[r2SCAN and r2SCAN+rVV10] Sn2SeS in Pmn21: refractive indices for light polarised (along a) = 3.855, refractive indices for light polarised (along b) = 3.680, refractive indices for light polarised (along c) = 3.590
[DFT-r2SCAN] Ge3KO9Ta in P-6c2, hexagonal: refractive indices for light polarised (across c) = 1.705, refractive indices for light polarised (along c) = 1.790
[DFT-r2SCAN] selenium disulphide in C2, monoclinic: refractive indices for light polarised (along a) = 2.157, refractive indices for light polarised (along b) = 2.364, refractive indices for light polarised (along c) = 3.059
[DFT-r2SCAN] Bi2O4Sr in I4_1, tetragonal: refractive indices for light polarised (across c) = 2.136, refractive indices for light polarised (along c) = 2.135
[DFT-r2SCAN] cesium tetrabromothallate in P2_12_12_1, orthorhombic: refractive indices for light polarised (along a) = 1.887, refractive indices for light polarised (along b) = 1.888, refractive indices for light polarised (along c) = 1.894
[DFT-r2SCAN] Nd3CuSiS7 in P63: refractive indices for light polarised (across c) = 2.628, refractive indices for light polarised (along c) = 2.557
[DFT-r2SCAN] InSbSe in Pm, monoclinic: refractive indices for light polarised (at θ = 82° from z and φ = 0° from x) = 2.598, refractive indices for light polarised (at θ = 8° from z and φ = 180° from x) = 2.762, refractive indices for light polarised (along b) = 3.002
[DFT-r2SCAN] N2O3Zr3 in Cm, monoclinic: refractive indices for light polarised (at θ = 85° from z and φ = 180° from x) = 2.202, refractive indices for light polarised (at θ = 5° from z and φ = 0° from x) = 2.324, refractive indices for light polarised (along b) = 2.449
[r2SCAN and r2SCAN+rVV10] SeTe2 in R3m, rhombohedral: refractive indices for light polarised (across c) = 5.204, refractive indices for light polarised (along c) = 3.616
[DFT-r2SCAN] Ba3TiMoO8 in R3m: refractive indices for light polarised (across c) = 1.902, refractive indices for light polarised (along c) = 1.927
[DFT-r2SCAN] SrCaMgSi2O7 in P21: refractive indices for light polarised (along b) = 1.647, refractive indices for light polarised (along c) = 1.650, refractive indices for light polarised (at θ = 89° from z and φ = 0° from x) = 1.660
[DFT-r2SCAN] LiIO3 in Pna21: refractive indices for light polarised (along a) = 1.811, refractive indices for light polarised (along b) = 1.830, refractive indices for light polarised (along c) = 1.698 [measured: LiIO3 (P63): refractive index 1.88 (single crystal, at 694 nm, in the basal plane, 293 K); LiIO3 (hexagonal, P63): refractive index 1.74 (single crystal, at 589 nm, along c, 298 K)]
[r2SCAN and r2SCAN+rVV10] silver tetraiodocadmate in I-42m, tetragonal: refractive indices for light polarised (across c) = 2.120, refractive indices for light polarised (along c) = 2.126